DFT results

Formula, Functional, Smallest cross-interface atomic separation [Å], Interfacial dipole energy [eV]
I-42d SiO2(101) on Fddd RuAl2(111), r²SCAN+rVV10, 1.88, -0.806
hexagonal V₂AlC (0001) on rhombohedral BaTiF₆ (11-20), r²SCAN+rVV10, 1.95, 0.45
Fm-3m SrO(100) on P-4m2 Si3Ge(110) [diamond structure (100)], r²SCAN+rVV10, 1.70, -2.71
cubic Rh (100) on tetragonal SnO (001), r²SCAN+rVV10, 2.79, 0.85
tetragonal V₃B₂ (100) on monoclinic LuNbO₄ (110), r²SCAN+rVV10, 1.89, 1.58
monoclinic TaAs₂ (100) on orthorhombic Sr₂GeSe₄ (010), r²SCAN+rVV10, 2.68, 1.34
cubic Cr₃Si (100) on tetragonal Sr₄As₂O (001), r²SCAN+rVV10, 2.41, 1.54
P213 CoSi(110) on Pnma YF3(010), r²SCAN+rVV10, 2.68, 0.405
orthorhombic Cu₃Al (100) on rhombohedral Bi₄Te₃ (10-14), r²SCAN+rVV10, 2.61, 0.667
orthorhombic ScGe (111) on trigonal ZrSe₂ (0001), r²SCAN+rVV10, 2.69, -1.07
"Pm-3n Nb3Au(100) on Fm-3m MgS(100), fit 2", r²SCAN+rVV10, 2.55, 1.42
monoclinic TaSb₂ (20-1) on orthorhombic Zn₂SnO₄ (010) [spinel (110)], r²SCAN+rVV10, 1.83, 0.686